We ran r2SCAN meta-GGA on tin-119 Mössbauer spectra of rhombohedral Mn1 O3 Sn1 (space group R-3c) and found that its Sn isomer shift relative to CaSnO3 or SnO2 is 0.07 mm/s, its tin quadrupole splitting Δ is -0.07 mm/s, its principal component of the electric field gradient at the tin site is 0.81 ×10²¹ V/m² and its (V_xx − V_yy)/V_zz at the Sn site is 0.00.
When Ti4Ge7TcF32 (space group Pm) is calculated with r2SCAN+rVV10, the calculated E_g is 1.40 eV.
We ran r2SCAN+U on Sr2CoScO6 (space group C2/m) and found that its magnetisation μ_0M is 0.20 T and its DOS spin polarization at E_F is -99 %.
When triclinic C14H8Cl2 (space group P-1) is calculated with r2SCAN+SOC, the valence-band spin splitting is 0.00 meV, the valence-band spin-splitting constant is 0.00 eV Å, the conduction band spin-splitting energy is 0.00 meV and the conduction-band spin-splitting constant α is 0.00 eV Å.
We ran rVV10 on Hf substituting for Ta (site 1 of 2) in 4Hc-TaSe2 (space group P63mc) (1 in 16) and found that its density of electronic states g(E) within roughly 0.4 eV on either side of the Fermi level is 0.668 states/eV per atom.
When ZnIn2GeN4 (space group I-42m) is calculated with r2SCAN meta-GGA, the ΔE_hull is 47 meV atom⁻¹, the atomization energy per atom is 3.83 eV atom⁻¹ and the mass density is 6.57 g/cm³.
We ran r2SCAN+U on orthorhombic O6 Sr2 V1 Zr1 (space group Pnma) and found that its ΔE_hull is 26 meV atom⁻¹ and its mass density is 5.37 g/cm³.
We ran r2SCAN+rVV10 on orthorhombic SiSe2 (space group Ibam) (at 300 K) and found that its lattice heat conductivity is 5.5 W/(m·K), its κ_lat without phonon-isotope scattering is 5.8 W/(m·K), its polycrystalline lattice thermal conductivity (100 nm grain size) is 4.3 W/(m·K), its thermal diffusivity due to phonons is 4.2 mm²/s, its constant-volume heat capacity is 1.31 MJ/(m³ K) and its anharmonic phonon linewidth as a percentage of phonon frequency (weighted by heat capacity) is 1.7.